First-principles data

Formula & Symmetry & System & Theory & Remark & Result & measured \\
\hline
AcOsSi2 & P2_1/m & - & r2SCAN & - & energy above the ground-state hull 0.0 meV atom⁻¹; cohesion energy 5.91 eV/atom; DOS at E_F 0.39 per eV per atom; unenhanced Sommerfeld coefficient γ 3.72 mJ/(mol K²); ρ 9.62 g/cm^3; heat of formation with spin-orbit effects included -0.661 eV/atom & - \\
Ta2Co3NiSi4 & P-4m2 & - & PBEsol+DMFT & - & Sommerfeld parameter γ 22.77 mJ/(mol K²) & - \\
BaRh2Sn & P63/mmc & -3% biaxial strain in the (10-10) plane & PBEsol+DMFT & - & Sommerfeld parameter γ 6.512 mJ/(mol K²) & - \\
Mg2NiIr3Ge4 & P-4m2 & - & r2SCAN & - & energy above the ground-state hull 109 meV atom⁻¹; cohesion energy 4.84 eV/atom; DOS at E_F 0.41 per eV per atom; unenhanced Sommerfeld coefficient γ 9.6 mJ/(mol K²); ρ 9.88 g/cm^3; heat of formation with spin-orbit effects included -0.335 eV/atom & - \\
V3PdC & C2/m & - & r2SCAN & - & energy above the ground-state hull 108 meV atom⁻¹; cohesion energy 5.49 eV/atom; DOS at E_F 0.76 per eV per atom; unenhanced Sommerfeld coefficient γ 8.90 mJ/(mol K²); ρ 7.31 g/cm^3 & - \\
rocksalt sodium hydride (NaH) & - & - & PBEsol & doubtful & coefficient of linear expansion at 300 K averaged over the three principal axes 34.90 ×10⁻⁶ K⁻¹; Grüneisen parameter at 300 K 1.219; C_p at 300 K 35.66 J/(mol K); entropy (298.15 K) 38.12 J/(mol K) & linear thermal expansion coefficient 64 10⁻⁶/K (300 to 673 K), heat capacity 36.39 J/(mol K) (298 K), standard entropy 40.02 J/(mol K) (298 K) \\
Cu4MoO5 & P4212 & - & PET-MAD, harmonic, at constant volume, on a structure that the potential relaxed and DFT didn't & - & MLIP harmonic C_V(298 K) 197 J/(mol K) & - \\
Ru2TaSi & I4/mmm & - & r2SCAN & - & energy above the ground-state hull 42 meV atom⁻¹; cohesion energy 6.86 eV/atom; DOS at E_F 0.37 per eV per atom; unenhanced Sommerfeld coefficient γ 3.52 mJ/(mol K²); ρ 12.03 g/cm^3; heat of formation with spin-orbit effects included -0.561 eV/atom & - \\
Mo2V2STe7 & P3m1 & +0.5% [0001] uniaxial strain & PBEsol+DMFT & - & Sommerfeld parameter γ 47.63 mJ/(mol K²) & - \\
Co4Ag3 & R-3m & +1.5% [11-20] uniaxial strain & PBEsol+DMFT & - & Sommerfeld parameter γ 117.39 mJ/(mol K²) & - \\
Gd2YMg3AuGa2 & Amm2 & - & r2SCAN & - & energy above the ground-state hull 0.0 meV atom⁻¹; cohesion energy 3.56 eV/atom; DOS at E_F 0.38 per eV per atom; unenhanced Sommerfeld coefficient γ 8.01 mJ/(mol K²); ρ 6.58 g/cm^3; heat of formation with spin-orbit effects included -0.637 eV/atom & - \\
Ag2F3 & C2/c & - & r2SCAN & - & constant-volume heat capacity (Cv, 50 K) 46.5 J/(mol K); constant-volume heat capacity (Cv, 100 K) 77.5 J/(mol K); constant-volume heat capacity (Cv, 200 K) 105.0 J/(mol K); constant-volume heat capacity (Cv, 298 K) 114.5 J/(mol K); constant-volume heat capacity (Cv, 600 K) 122.0 J/(mol K); constant-volume heat capacity (Cv, 1000 K) 123.5 J/(mol K) & - \\
A-type thulium oxyorthosilicate (Tm2SiO5) & - & - & r2SCAN & - & vibrational entropy S_vib at T = 50 K 10.4 J/(mol K); vibrational entropy S_vib at T = 100 K 39.2 J/(mol K); vibrational entropy S_vib at T = 200 K 99.2 J/(mol K); vibrational entropy S_vib at T = 298 K 150.4 J/(mol K); vibrational entropy S_vib at T = 600 K 264.8 J/(mol K); vibrational entropy S_vib at T = 1000 K 360.0 J/(mol K) & - \\
Mg2Pt6B & Fm-3m & - & r²SCAN, harmonic & - & upper-to-lower edge frequency ratio of the lowest phonon band gap (r2SCAN, 1 if no gap) 1.05; r2SCAN ZPE 36.2 meV atom⁻¹; r²SCAN-calculated S_vib at 298 K 308.7 J/(mol K) & - \\
BaIn & I4/mmm & - & r2SCAN & - & energy above the ground-state hull 7 meV atom⁻¹; cohesion energy 2.79 eV/atom; DOS at E_F 0.77 per eV per atom; unenhanced Sommerfeld coefficient γ 3.66 mJ/(mol K²); ρ 5.58 g/cm^3 & - \\
NbMoSi & P-62m & - & r2SCAN & - & energy above the ground-state hull 0.0 meV atom⁻¹; cohesion energy 6.16 eV/atom; DOS at E_F 0.37 per eV per atom; unenhanced Sommerfeld coefficient γ 2.58 mJ/(mol K²); ρ 7.81 g/cm^3 & - \\
Ba5Pt & Cm & - & r2SCAN & - & energy above the ground-state hull 74 meV atom⁻¹; cohesion energy 2.96 eV/atom; DOS at E_F 0.77 per eV per atom; unenhanced Sommerfeld coefficient γ 10.92 mJ/(mol K²); ρ 4.51 g/cm^3; heat of formation with spin-orbit effects included -0.291 eV/atom & - \\
LiMn6P4 & P-6m2 & - & r2SCAN & - & energy above the ground-state hull 43 meV atom⁻¹; cohesion energy 3.71 eV/atom; DOS at E_F 0.42 per eV per atom; unenhanced Sommerfeld coefficient γ 10.9 mJ/(mol K²); ρ 5.52 g/cm^3 & - \\
Ag6ScF12 & R-3 & - & r2SCAN & - & energy above the ground-state hull 9 meV atom⁻¹; cohesion energy 3.56 eV/atom; DOS at E_F 0.35 per eV per atom; unenhanced Sommerfeld coefficient γ 15.6 mJ/(mol K²); ρ 5.46 g/cm^3 & - \\
a-Sb0.59S0.29Te0.12 & - & - & r²SCAN+rVV10 & a learned potential made the glass & S_vib(300 K) 5.23 k_B per atom; zero-point energy 24.2 meV atom⁻¹ & - \\
Fe3Co5Pt & Imm2 & - & PBEsol+DMFT & - & Sommerfeld parameter γ 122.13 mJ/(mol K²) & - \\
NiSi2P3 & Imm2 & - & r2SCAN & - & vibrational entropy S_vib at T = 50 K 6.6 J/(mol K); vibrational entropy S_vib at T = 100 K 28.8 J/(mol K); vibrational entropy S_vib at T = 200 K 79.8 J/(mol K); vibrational entropy S_vib at T = 298 K 124.2 J/(mol K); vibrational entropy S_vib at T = 600 K 217.8 J/(mol K); vibrational entropy S_vib at T = 1000 K 291.6 J/(mol K) & - \\
Gd4Al4O11 & Pm & - & r2SCAN & - & constant-volume heat capacity (Cv, 50 K) 49 J/(mol K); constant-volume heat capacity (Cv, 100 K) 129 J/(mol K); constant-volume heat capacity (Cv, 200 K) 272 J/(mol K); constant-volume heat capacity (Cv, 298 K) 353 J/(mol K); constant-volume heat capacity (Cv, 600 K) 437 J/(mol K); constant-volume heat capacity (Cv, 1000 K) 460 J/(mol K) & - \\
Pd3AgAu2 & Cmmm & - & r2SCAN & - & energy above the ground-state hull 18 meV atom⁻¹; cohesion energy 3.76 eV/atom; DOS at E_F 0.45 per eV per atom; unenhanced Sommerfeld coefficient γ 6.36 mJ/(mol K²); ρ 14.12 g/cm^3; heat of formation with spin-orbit effects included -0.095 eV/atom & - \\
ZrMnP & Pnma & - & r2SCAN & - & energy above the ground-state hull 0.0 meV atom⁻¹; cohesion energy 5.20 eV/atom; DOS at E_F 0.27 per eV per atom; unenhanced Sommerfeld coefficient γ 1.89 mJ/(mol K²); ρ 6.62 g/cm^3 & - \\
YErPd2As2P2 & P4mm & superlattice with a 1 + 1 repeat & PBEsol+DMFT & - & Sommerfeld parameter γ 14.192 mJ/(mol K²) & - \\
Pd6NiBi & P4/mmm & +2% [001] uniaxial strain & PBEsol+DMFT & - & Sommerfeld parameter γ 27.944 mJ/(mol K²) & - \\
Co2NiGe & P4/mmm & - & PBEsol+DMFT & - & Sommerfeld parameter γ 44.60 mJ/(mol K²) & - \\
Mg2Pt5Si & Pbam & - & r2SCAN & - & energy above the ground-state hull 0.0 meV atom⁻¹; cohesion energy 5.39 eV/atom; DOS at E_F 0.14 per eV per atom; unenhanced Sommerfeld coefficient γ 2.56 mJ/(mol K²); ρ 14.86 g/cm^3; heat of formation with spin-orbit effects included -0.789 eV/atom & - \\
U3Si & I4/mcm & - & r2SCAN & - & energy above the ground-state hull 5 meV atom⁻¹; cohesion energy 5.52 eV/atom; DOS at E_F 1.56 per eV per atom; unenhanced Sommerfeld coefficient γ 14.72 mJ/(mol K²); ρ 16.17 g/cm^3; heat of formation with spin-orbit effects included -0.264 eV/atom & density 15.58 g/cm³ (ε, body-centred tetragonal, theoretical density), formation enthalpy -22 kcal/mol (298 K) \\
HfNiPb & Pnma & - & PBEsol+DMFT & - & Sommerfeld parameter γ 5.331 mJ/(mol K²) & - \\
BaSn & Cmcm & - & a learned potential, harmonic, at constant volume, on a structure that the potential relaxed and DFT didn't & - & MLIP harmonic C_V(298 K) 49.0 J/(mol K) & - \\